crystal  symmetry  theory  result
C<sub>2</sub>N<sub>4</sub>Si  Pn-3m, #224  r2SCAN+D4  unit cell volume 292.0 Å³; number of atoms in the cell 14; volume per atom 20.86 Å³
AgGaY<sub>2</sub>  Fm-3m, #225  PET-OMAD-S (machine-learned potential)  unit cell volume (16 atoms) 361.0 Å³
zinc-blende SeZn  F-43m, #216  PBEsol  unit-cell volume 179.0 Å³; number of formula units Z 4
Mg2NCl  R-3m  r2SCAN  unit cell volume (hexagonal axes) 167.4 Å³; number of formula units Z 3